DFT results

[r2SCAN+rVV10 shifted to the HSE06 gap] Rb3Pm2TmTe6 [C2/m] (remark: 4f levels left out): calculated E_onset − Eg = 0.84 eV, absorption threshold for vertical transitions at α = 10 μm⁻¹ = 2.86 eV, absorption coefficient at 589 nm from direct transitions = 0.00 per μm, ideal solar cell efficiency for a 0.5 μm thick absorber with direct absorption only = 5.2 %
[optPBE-vdW] CsCl-type KH [No. 221], biaxial ε∥ = -1.2%, (001) plane: minimum optical phonon frequency ω_min at the Γ point (imaginary modes negative) = 428.9 1/cm
[r2SCAN with HSE06 band edges] Ir3Mg on amorphous Al2O3 (remark: a learned potential made the glass; doubtful): p-type Schottky barrier = 4.49 eV
[r2SCAN meta-GGA] hexagonal AlSc6Te2 [No. 189]: density of states at the Fermi level with spin-orbit coupling = 0.75 per eV per atom
[r2SCAN+U] orthorhombic TiLiRb2F6 [No. 71]: electron effective mass = 23.00 m_0
[r2SCAN meta-GGA] TbAl2C2 [P-3m1]: G = 130 GPa, Young's modulus (Y) = 307 GPa
[HISS] FePd2Ni6 [C2/m], (100) surface, 10.2 Å film: calculated bandgap = 0.0 eV
[PET-OMat-S (machine-learned potential)] Pd5AgTe [P4/mmm]: minimum optical phonon frequency ω_min at the Γ point (imaginary modes negative) = 84.40 1/cm
[r2SCAN shifted to the HSE06 gap + spin-orbit coupling] orthorhombic InTl2At3 [No. 71]: refractive index extrapolated to infinite wavelength = 3.05, electronic dielectric constant = 9.32, n(589 nm) = 3.79, long-wavelength birefringence = 0.010, birefringence Δn at 589 nm = 0.212, absorption threshold for vertical transitions at α = 1 μm⁻¹ = 1.16 eV
[r2SCAN+rVV10] orthorhombic Rb2Se3(110) surface [No. 36], Rb termination above Se and Se: azimuthally averaged tensile surface stress = 0.1 N/m
[r2SCAN meta-GGA] tetragonal ordered Ba0.75Sr0.25F2 [No. 139]: root-mean-square displacement of Ba along one axis at 298 K = 0.089 Å, root-mean-square displacement of Sr along one axis at 298 K = 0.089 Å, root-mean-square displacement of F along one axis at 298 K = 0.111 Å
[r2SCAN+rVV10] Y4MgS2 [Cmcm]: bulk modulus B = 63.8 GPa